{"compound": "rubidium thallium lead oxide (RbTlPbO2)", "space_group": "C2/m, No. 12", "method": "r²SCAN+rVV10, quasi-harmonic to first order, at constant pressure", "r2SCAN-calculated heat capacity Cp at 300 K [J/(mol K)]": 117.0}
{"compound": "BiZnO2Br", "space_group": "P4mm", "method": "PBEsol, harmonic", "ratio of upper to lower edge frequency of the lowest phonon band gap (PBEsol, 1 if no gap)": 1, "zero-point vibrational energy calculated with PBEsol [meV/atom]": 42.3, "phonon entropy at 298 K calculated with the PBEsol functional [J/(mol K)]": 153.5, "vibrational heat capacity at 298 K from PBEsol harmonic phonon calculations [J/(mol K)]": 109.5}
{"compound": "Ni3In2Pb", "space_group": "P6/mmm", "method": "PET-OMat corrected by r²SCAN, by thermodynamic integration", "ΔH_fus (DFT-corrected potential) [kJ/mol]": 94.2, "ΔV/V on melting (DFT-corrected MLIP) [%]": 2.4, "temperature of fusion (T_fus) [K]": 950}
{"compound": "MnIBr", "space_group": "P2221, No. 17", "method": "PET-OMat, harmonic (on a structure that the potential relaxed and DFT didn't)", "first phononic band gap edge ratio from a machine-learned interatomic potential (upper/lower, 1 when there is no gap)": 1.54, "zero-point energy from a machine-learned potential [meV/atom]": 18.8, "vibrational entropy at 298 K by a learned potential [J/(mol K)]": 151.2, "harmonic phonon heat capacity at 298 K calculated with a machine-learned potential [J/(mol K)]": 72.6}